Simulation summary

SrCrMoO₆ (Cm) was studied in PBEsol+DMFT, where its largest lasting moment of a d shell in the paramagnet equals 1.830 μB and its largest instantaneous moment of a d shell equals 2.255 μB.
Within MVS, VReTe₄ (Cm) (external pressure of 4 GPa) is found to have a density of states within about 0.2 eV of the Fermi level of 0.372 states/eV per atom.
SrMgAg (Pnma) was studied in r2SCAN, where its permittivity at 633 nm (ε1) equals -14 and its permittivity at 633 nm (ε2) equals 11.
Within r2SCAN, KSr₄(BO₃)₃ (Ama2) is found to have a density of 4.13 g/cm³, an energy above competing phases of -31 meV/atom and a cohesive energy of 6.06 eV/atom. Measurements on it find a density of 4.143 g/cm³ (powder, X-ray density, X-ray diffraction).